Computed values

Compound & Space group & Functional & Result \\
\hline
ThCeSi$_4$ & I-4m2 & DFT-r2SCAN & volume of the unit cell (Z = 2) 245.3 Å³; volume per atom 20.44 Å³ \\
CuNi$_2$Ca$_2$Si$_4$ & Cmcm & DFT-r2SCAN & volume of the unit cell 573.5 Å³; number of atoms in the cell 36 \\
Ga$_2$AlInP$_3$Sb & Pm & PET-OMAD-S (machine-learned potential) & volume of the unit cell (16 atoms) 375.9 Å³ \\
Mn$_2$Ti$_8$ZrHf & P-1 & DFT-HSE06 & volume of the unit cell 200.4 Å³; number of atoms in the cell 12; volume per atom 16.70 Å³ \\
ZrBaSb$_2$O$_8$ & P-3m1 & SevenNet-l3i5 (machine-learned potential) & volume of the unit cell 228.2 Å³; number of formula units Z 1 \\
WCd$_3$S$_6$ & Fm-3m & PET-OMAD-S (machine-learned potential) & volume of the unit cell 910.2 Å³; number of formula units Z 4 \\
K$_2$Fr$_2$OCl$_2$ & I4/mmm & DFT (LDA) & volume of the unit cell (Z = 2) 431.6 Å³; volume per atom 30.83 Å³ \\
BiAlScLaO$_6$ & Pm & DFT-PBEsol & volume of the unit cell 131.1 Å³; number of atoms in the cell 10 \\
ZnNi$_2$Sc$_3$ & P4/mmm & N12 & volume of the unit cell 97.48 Å³; number of atoms in the cell 6 \\
Al5As2Sb3 & R3m & DFT-r2SCAN & volume of the unit cell (hexagonal axes) 802.9 Å³; number of atoms in the cell 30 \\
Sn$_3$Ga$_2$Ti$_{15}$ & Cm & DFT-PBE & volume of the unit cell (40 atoms) 695.6 Å³ \\
L12 Zn$_3$Nb & - & DFT-PBEsol & volume of the unit cell (4 atoms) 58.32 Å³; volume per atom 14.58 Å³ \\
Pd$_2$CaB & P6$_2$22 & DFT-r2SCAN & volume of the unit cell (Z = 3) 194.6 Å³ \\
zinc blende GaAs & F-43m & DFT (LDA) & volume of the unit cell 176.7 Å³; number of formula units Z 4 \\
ZnCd$_2$Mg$_2$Te$_5$ & I-4m2 & DFT-r2SCAN & volume of the unit cell (20 atoms) 666.1 Å³ \\
AlB3N3As & R3m & MS-PBEl & volume of the unit cell (hexagonal axes, 24 atoms) 215.7 Å³ \\
orthorhombic FeLaO$_3$ & Pnma & PBE+U & volume of the unit cell (Z = 4) 250.6 Å³ \\
Nd$_2$BC & C2/m & rev-vdW-DF2 & volume of the unit cell 340.0 Å³; number of atoms in the cell 16 \\
NbVS$_4$ & P2/m & PET-OMat-S (machine-learned potential) & volume of the unit cell (Z = 1) 111.2 Å³; volume per atom 18.54 Å³ \\
VMoB2 & Amm2 & DFT-r2SCAN & volume of the unit cell (8 atoms) 77.20 Å³ \\
Hg$_3$MgTe$_4$ & P-43m & PET-OMAD-S (machine-learned potential) & volume of the unit cell 274.3 Å³; number of formula units Z 1; volume per atom 34.29 Å³ \\
ZnMg$_2$BN$_3$ & P6$_3$/mmc & B1WC & volume of the unit cell (Z = 2) 167.2 Å³ \\
ZrSiO4 & P21 & MACE-MPA-0 (machine-learned potential) & volume of the unit cell 121.5 Å³; number of formula units Z 2; volume per atom 10.13 Å³ \\
hexagonal ZnTe & P6$_3$mc & PW91 & volume of the unit cell (Z = 2) 117.0 Å³; volume per atom 29.24 Å³ \\